DFT results

1. HgCd<sub>2</sub>S<sub>3</sub> (Cmc2<sub>1</sub>, #36): r2SCAN+rVV10 mean electron effective mass 0.13 electron masses
2. Ba<sub>3</sub>CrHf<sub>2</sub>O<sub>9</sub> (C2/m, #12): r2SCAN+U mean electron effective mass 1.30 electron masses
3. cesium tellurate (I-42m, #121): r2SCAN+D3(BJ)-ATM mean electron effective mass 0.76 electron masses
4. La<sub>2</sub>TaON<sub>3</sub> (Immm, #71): DFT (r2SCAN) mean electron effective mass 0.33 electron masses
5. KTlPbI<sub>4</sub> (Cm, #8): BLYP mean electron effective mass 0.58 electron masses
6. Pb<sub>4</sub>CdS<sub>3</sub>Se<sub>2</sub> (I4mm, #107): DFT (r2SCAN) mean electron effective mass 0.21 electron masses
7. CaMgYTaO<sub>6</sub> (F-43m, #216): DFT (r2SCAN) (remark: doubtful: two programs disagree under PBEsol) mean electron effective mass 1.02 electron masses
8. SrBaPCl (P3m1, #156): DFT-LDA mean electron effective mass 0.32 electron masses